{"compound": "HgZnTe2", "space_group": "P3m1, no. 156", "method": "PET-OMAD-S (machine-learned potential)", "cell volume [Å³]": 124.9, "number of formula units Z": 1}
{"compound": "RuNi", "space_group": "P4/nmm, no. 129", "method": "SevenNet-0 (machine-learned potential)", "cell volume (4 atoms) [Å³]": 48.85}
{"compound": "WC-type niobium nitride", "space_group": "P-6m2, no. 187", "method": "GGA-PBE", "cell volume (2 atoms) [Å³]": 21.89}
{"compound": "Hf2Nb2Ga", "space_group": "I4/mmm, no. 139", "method": "HSE", "cell volume (Z = 2) [Å³]": 190.2}
{"compound": "zirconium germanate", "space_group": "I-4m2, no. 119", "method": "GGA-PBE", "cell volume [Å³]": 155.9, "number of formula units Z": 2}
{"compound": "Sn2Te3", "space_group": "R-3m, no. 166", "method": "LDA", "cell volume (hexagonal axes, 15 atoms) [Å³]": 456.3}
{"compound": "Ca2PtO4", "space_group": "Imma, no. 74", "method": "r2SCAN+rVV10", "cell volume [Å³]": 390.2, "number of formula units Z": 4, "volume per atom [Å³]": 13.94}
{"compound": "Ca5As6P2", "space_group": "C2/m, no. 12", "method": "r²SCAN", "cell volume [Å³]": 635.7, "number of atoms in the cell": 26, "volume per atom [Å³]": 24.45}
{"compound": "ScNb3Co8", "space_group": "R3m", "method": "GGA-PBEsol", "cell volume (hexagonal axes, 36 atoms) [Å³]": 444.4}
{"compound": "CdSc3C", "space_group": "Pm-3m, no. 221", "method": "r²SCAN", "cell volume [Å³]": 94.34, "number of atoms in the cell": 5}
{"compound": "VMoAl", "space_group": "Cmcm, no. 63", "method": "r²SCAN", "cell volume (Z = 4) [Å³]": 174.0}
{"compound": "La3ScO", "space_group": "Pm-3m, no. 221", "method": "LDA", "cell volume (Z = 1) [Å³]": 124.0, "volume per atom [Å³]": 24.79}
{"compound": "MnPt2Cu5", "space_group": "Pbam", "method": "r²SCAN", "cell volume (Z = 2) [Å³]": 205.8, "volume per atom [Å³]": 12.86}
{"compound": "CdZnS2", "space_group": "P3m1, no. 156", "method": "PBEsol+D3", "cell volume [Å³]": 260.5, "number of formula units Z": 3}
{"compound": "Hf2Au", "space_group": "I4/mmm, no. 139", "method": "LAK", "cell volume [Å³]": 126.4, "number of atoms in the cell": 6}
{"compound": "WIr3Ga2", "space_group": "P4/mmm, no. 123", "method": "r²SCAN", "cell volume [Å³]": 85.14, "number of atoms in the cell": 6}
{"compound": "Cu2MgTiO4", "space_group": "C2/m, no. 12", "method": "r2SCAN+U", "cell volume [Å³]": 182.2, "number of formula units Z": 2}
{"compound": "L12 Pt3Fe", "space_group": "Pm-3m, no. 221", "method": "GGA-PBEsol", "cell volume (Z = 1) [Å³]": 57.26, "volume per atom [Å³]": 14.31}
{"compound": "PtCu2", "space_group": "Fm-3m", "method": "MACE-MPA-0 (machine-learned potential)", "cell volume [Å³]": 199.6, "number of atoms in the cell": 12}
{"compound": "GeBi2Te4", "space_group": "R-3m", "method": "rev-vdW-DF2", "cell volume (hexagonal axes, 21 atoms) [Å³]": 683.2, "volume per atom [Å³]": 32.53}
{"compound": "ZnCN2", "space_group": "R3m", "method": "r2SCAN+rVV10", "cell volume (hexagonal axes, 12 atoms) [Å³]": 145.0}
{"compound": "SrHgSi", "space_group": "Imma, no. 74", "method": "r²SCAN", "cell volume [Å³]": 309.0, "number of atoms in the cell": 12}
{"compound": "InGaSc3AlN6", "space_group": "Cm, no. 8", "method": "GGA-PBEsol", "cell volume [Å³]": 316.8, "number of formula units Z": 2}
{"compound": "zinc oxide", "space_group": "F-43m, no. 216", "method": "rSCAN", "cell volume (Z = 4) [Å³]": 93.96}